First-principles data

Q: What does DFT (r2SCAN) give for WTe3O12 (space group P2)?
A: The principal EFG component V_zz at the W site is 12.2 ×10²¹ V/m² and the tungsten electric field gradient (EFG) asymmetry parameter is 0.76.

Task: estimate the r2SCAN+rVV10 with HSE06 band edges result for P63/mmc Zr(0001) on R3m Ga3PO7(11-20) (remark: this method failed a lab check: a barrier's change between two metals on one substrate).
Answer: φ_Bn 0.52 eV and φ_Bp 4.95 eV

Q: What does r2SCAN+rVV10 give for Ba3Bi2 (space group P-3m1) (at 600 K)?
A: The third-order force as a percentage of the second-order force for classical thermal displacements is 29, the 4ph percentage of the scattering rate of heat-carrying modes is 21 and the percentage contribution of tunneling to thermal conductivity is 19.

Task: estimate the r2SCAN+rVV10 result for hexagonal Nb3S4(10-10) on top of cubic CuI(110) (remark: this method failed a lab check: work of separation).
Answer: ideal work of separation (W_sep) 0.885 J m-2

Task: estimate the r2SCAN+rVV10 with HSE06 band edges result for the hexagonal ZnS(10-10) [4H polytype]/orthorhombic Sb2Se3(100) heterointerface.
Answer: valence-band offset (ZnS minus Sb2Se3) -0.59 eV and conduction-band offset (ZnS minus Sb2Se3) 1.51 eV

Q: What does DFT (r2SCAN) give for ZrTi2InC (space group P4/mmm)?
A: The ε_1 at 633 nm is 17 and the imaginary permittivity ε″ at 633 nm is 18.

Q: What does r2SCAN + SOC give for conduction-band electrons in Ca3(BO3)2 (space group R-3c)?
A: The thermoelectric power (TEP) at 900 K with doping of 1e+18 per cubic centimetre is -562 μV/K, the thermoelectric power (TEP) at 900 K with doping of 1e+19 per cubic centimetre is -365 μV/K, the thermoelectric power (TEP) at 900 K with doping of 1e+20 per cubic centimetre is -180 μV/K and the thermoelectric power (TEP) at 900 K with doping of 1e+21 per cubic centimetre is -66 μV/K.

Task: estimate the DFT (r2SCAN) result for RhPtGa3 (space group Immm).
Answer: ε_2^inter(3 eV) 13 and ε_2^inter(5 eV) 8.7

Q: What does r2SCAN with the gap of HSE06, with independent particles give for NaReF6 (space group P42/mcm)?
A: The k (film, λ = 193 nm) is 0.39 and the Re(ñ) of the film at 193 nm is 2.02.

Task: estimate the BEEF-vdW result for RuGa2 (space group Fddd).
Answer: cell volume per atom 14.7 Å³ per atom

Q: What does DFT (r2SCAN) give for CaNi4Ge6 (space group I-42m)?
A: The ratio of absorption cross-section to particle volume for a small sphere suspended in water at wavelengths of 400 to 700 nm is 12 μm²/μm³ and the ratio of absorption cross-section to particle volume for a small sphere suspended in water at wavelengths of 700 to 1350 nm is 5.9 μm²/μm³.

Q: What does DFT (r2SCAN) give for amorphous Co9Fe80P11 (remark: a learned potential made the glass)?
A: The phonon heat capacity C_v(100 K) in the harmonic approximation is 0.244 kJ/(kg K), the phonon heat capacity C_v(150 K) in the harmonic approximation is 0.334 kJ/(kg K), the phonon heat capacity C_v(200 K) in the harmonic approximation is 0.382 kJ/(kg K), the phonon heat capacity C_v(250 K) in the harmonic approximation is 0.409 kJ/(kg K), the phonon heat capacity C_v(300 K) in the harmonic approximation is 0.425 kJ/(kg K) and the phonon heat capacity C_v(400 K) in the harmonic approximation is 0.443 kJ/(kg K).

Task: estimate the r2SCAN+rVV10 result for Ba2(CN2)ICl (space group Cm).
Answer: energy above the ground-state hull 45 meV atom⁻¹, cohesion energy 5.15 eV/atom, volumetric mass density 3.97 g/cm3 and E_form (SOC) -1.640 eV/atom

Q: What does r2SCAN+rVV10 shifted to the HSE06 gap give for Pb4SnS5 (space group I4/mmm)?
A: The calculated offset of the absorption onset above the band gap is 0.04 eV, the direct absorption edge (α = 10 μm⁻¹) is 1.69 eV, the direct optical absorption coefficient α at λ = 589 nm is 25 per μm and the ideal solar cell efficiency for a 0.5 μm thick absorber with direct absorption only is 8.5 %.

Task: estimate the r2SCAN + SOC result for conduction-band electrons in Ba2GeAs2 (space group P21/c) (remark: The undoped crystal's own electrons and holes change the coefficient by 10 μV/K or more up to 10¹⁸ per cm³ at 600 K and up to 10¹⁹ at 900 K, and the second set's often at heavier doping and lower temperature too. Those values hang on the gap, and on giving electrons and holes the same relaxation time. r2SCAN usually makes a gap too narrow. HSE06 gives these bands a gap of 0.91 eV).
Answer: thermoelectric power (TEP) at 600 K with doping of 1e+18 per cubic centimetre -602 μV/K, thermoelectric power (TEP) at 600 K with doping of 1e+19 per cubic centimetre -428 μV/K, thermoelectric power (TEP) at 600 K with doping of 1e+20 per cubic centimetre -232 μV/K and thermoelectric power (TEP) at 600 K with doping of 1e+21 per cubic centimetre -56 μV/K

Q: What does r2SCAN with HSE06 band edges give for the Zr3Ir/a-ZrO2 interface (remark: a learned potential made the glass; doubtful)?
A: The φ_Bp is 4.23 eV.